Computed values

Crystal, Space group, Case, experimental value, Theory, Remark, Result
rhombohedral barium nickel iron oxide (Ba₄NiFe₃O₁₂), R-3m, -, -, r2SCAN+U, -, mass density 6.23 g/cc
weberite-type Na₂O₇Te₂, -, p-type conduction, -, HSE06+SOC, -, Seebeck coefficient at 600 K and a carrier concentration of 1e+18 cm⁻³ 792 uV/K; Seebeck coefficient at 600 K and a carrier concentration of 1e+19 cm⁻³ 593 uV/K; Seebeck coefficient at 600 K and a carrier concentration of 1e+20 cm⁻³ 394 uV/K; Seebeck coefficient at 600 K and a carrier concentration of 1e+21 cm⁻³ 194 uV/K
monoclinic Cr₃O₁₃P₃Zn, P2₁/m, -, -, r2SCAN+U, -, depth of the opposite-spin VBM below the overall VBM 0.32 eV; fully spin-polarised energy range at the bottom of the conduction band 0.00 eV
half-Heusler PtSbSc, -, "(100) surface plane, top layer a half layer of Pt, then ScSb, from the bulk band edges", -, HSE06, -, surface ionization potential (IP) 4.07 eV
Ag2FeGaO4, P-3m1, -, -, r2SCAN+U, -, Ag RMS displacement per axis at 298 K 0.091 Å; Fe RMS displacement per axis at 298 K 0.072 Å; Ga RMS displacement per axis at 298 K 0.067 Å; O RMS displacement per axis at 298 K 0.075 Å
triclinic C₂₀H₃₁N₈O₁₁V₃Zn₂, P1, -, -, r2SCAN+rVV10 shifted to the HSE06 gap, -, principal refractive index at 589 nm (56° from a) 1.75; principal refractive index at 589 nm (37° from a) 1.81; principal index of refraction at λ = 589 nm with vibration direction 24° from c 1.88
hexagonal potassium cesium sulfide (KCsS), P6₃/mmc, -, -, PBEsol, -, lowest ω_opt(Γ) (< 0 if imaginary) 29.14 cm-1
USb2, P4/nmm, "neutral Sb interstitial, 24-atom cell", -, r²SCAN, -, N(E) within ~0.4 eV of EF 0.811 states/eV per atom; spin polarization around the Fermi energy -1.75 %; total magnetization of the cell 0.411 μ_B; largest local magnetic moment (spin contribution) 2.232 μ_B
tetragonal HfNi₄Al₃ intermetallic, P4/mmm, -, -, r²SCAN, -, "ε″ (interband, 0.5 eV) 40; ε″ (interband, 0.75 eV) 28; ε″ (interband, 1 eV) 25; ε″ (interband, 1.25 eV) 26; ε″ (interband, 1.5 eV) 14; ε″ (interband, 2 eV) 11"
rhombohedral BrPRa₂, R-3m, -, -, r2SCAN+rVV10, -, electron effective mass in the ab plane 0.49 m_0; conduction-band effective mass along c 0.48 m_0
a-Se₈₉As₁₁, -, -, -, r2SCAN with HSE06's shift, "a learned potential made the glass; this method failed a lab check: Tauc gap, between like materials", calculated Tauc-plot optical bandgap 1.428 eV
PdAg2Sn4, C2/m, -, -, rev-vdW-DF2, -, formation enthalpy -0.06 eV atom⁻¹
rhombohedral rhodium zinc silicide (Rh₄Zn₃Si), R-3m, -, -, r²SCAN, -, K0 213 GPa
orthorhombic calcium palladium platinum oxide (CaPdPt₂O₆), Cmmm, T = 600 K, -, r²SCAN, -, median MFP of heat-carrying phonons 69 nm; median velocity of the phonons responsible for heat conduction 3.1 km/s; median lifetime of heat-carrying phonons 17 ps
trigonal zinc tantalum niobium oxide (ZnTaNbO₆), P-31c, -, -, r2SCAN shifted to the HSE06 gap, -, ordinary refractive index at 589 nm 2.33; real part of the refractive index for E ∥ c at 589 nm 2.12
"vanadium (110) grown on copper (110), fit 3", -, -, -, r2SCAN+rVV10, -, work per unit area to separate the interface into two free surfaces 4.01 J/m²; shortest interatomic distance across the interface 2.39 Å; contact potential 0.538 eV
ε-ditungsten carbide, -, -, "W2C (hexagonal): density 17.13 g/cm³, cohesive energy 8.44 eV per atom (atomization energy from thermochemical data at 298 K)", r²SCAN, -, mass density 16.85 g/cc; signed distance to the hull of all other phases (positive above) 127 meV atom⁻¹; energy of cohesion 7.84 eV atom⁻¹; density of states at the Fermi level 0.54 per eV per atom
potassium antimonide (0001)/tungsten diselenide (0001) junction, -, -, -, r2SCAN+rVV10 with HSE06 band edges, -, valence band offset Ev(K₃Sb) − Ev(WSe₂) 0.915 eV; conduction band offset Ec(K₃Sb) − Ec(WSe₂) 0.368 eV
rhombohedral lutetium indium telluride (LuInTe₂), R3m, -, -, r2SCAN0, -, calculated energy band gap 1.19 eV
orthorhombic yttrium oxide (Y₂O₃), Pbca, -, -, r2SCAN shifted to the HSE06 gap, -, "direct optical absorption onset E_onset at 1 μm⁻¹ 6.17 eV; calculated energy difference ΔE (absorption onset minus band gap) 0.07 eV; direct optical absorption onset E_onset at 10 μm⁻¹ 6.38 eV; direct absorption coefficient at 589 nm 0.00 per μm; ideal solar cell efficiency η (thickness L = 0.5 μm, direct absorption) 0.0 %"
EuPtSn, Pnma, -, -, r²SCAN, -, average Bader volume per Eu atom 19.6 Å^3; average Bader volume per Pt atom 27.8 Å^3; average Bader volume per Sn atom 22.6 Å^3
Ca4Sb2Te, I-42d, -, -, r2SCAN+rVV10, -, linear pressure coefficient of Eg -30.7 meV/GPa; calculated band gap volume deformation potential 1.30 eV; calculated aV (lowest direct gap) 1.39 eV; bulk modulus (K) 42.4 GPa
c-silicon, -, "Cu_Si defect, in the growth environment that most promotes this defect", -, r2SCAN with HSE06 band edges, -, defect formation enthalpy with the Fermi energy at midgap 2.49 eV
wurtzite gallium antimonide, -, p-type conduction, -, HSE06+SOC, -, Seebeck coefficient at 900 K and a carrier concentration of 1e+18 cm⁻³ 33 uV/K; Seebeck coefficient at 900 K and a carrier concentration of 1e+19 cm⁻³ 307 uV/K; Seebeck coefficient at 900 K and a carrier concentration of 1e+20 cm⁻³ 161 uV/K
orthorhombic chromium iridium boride (Cr₂IrB₂), Pnnm, -, -, r²SCAN, -, ħω_p 2.26 eV; root-mean-square Fermi velocity 2.07 ×10⁵ m/s; electrical resistivity times electron MFP 24.3 ×10⁻¹⁶ Ω m²; minimum unscreened plasma frequency 1.42 eV; largest principal plasma frequency 3.33 eV; resistivity–mean free path product along the best axis 14.3 ×10⁻¹⁶ Ω m²
trigonal dysprosium nickel oxide (DyNi₂O₆), P-31m, -, -, CHGNet 0.3.0 (machine-learned potential), -, lowest ω_opt(Γ) (< 0 if imaginary) 100.2 cm-1
orthorhombic Mg₈Pd₂Pt intermetallic, Immm, -, -, r²SCAN, "metallic, and in good metals electrons carry most of the heat", K/μ 2.20; longitudinal elastic wave velocity (vl) 4.79 km/s; shear wave velocity 2.55 km/s; mean sound velocity vm 2.85 km/s; Debye temperature 322 K; minimal lattice thermal conductivity (k_min) 0.79 W/(m·K)
orthorhombic CsGeH₃, Pnma, -, -, r²SCAN, -, mh* (∥ c) 0.97 m_0; hole effective mass along the a axis 1.5 m_0; hole effective mass along the b axis 1.8 m_0
orthorhombic AgBr₂SSb, Cmcm, -, -, r2SCAN+rVV10, -, electric field gradient Vzz at S -11.4 ×10²¹ V/m²; S quadrupolar asymmetry parameter ηQ 0.44; magnitude of CQ(S) 19.2 MHz; S NQR frequency ν_NQR (highest line) 9.88 MHz; electric field gradient Vzz at Br 18.5 ×10²¹ V/m²; Br quadrupolar asymmetry parameter ηQ 0.65
La2Sb, I4/mmm, -, -, r2SCAN+rVV10, -, average volume per atom 31.0 Å^3/atom
cubic Na₂MgIn intermetallic, F-43m, -, -, r²SCAN, -, 5s-projected local density of states at the Fermi level per eV per indium atom 0.030; 5p-projected local density of states at the Fermi level per eV per indium atom 1.29
tetragonal GeO₄Pb, I4₁/a, (001) surface plane, -, r²SCAN, -, surface energy γ 0.77 J/m²